First-principles data

Compound  Symmetry  Functional  Volume [Å³/atom]
Bi4Se2S  R-3m  optB86b-vdW  29.7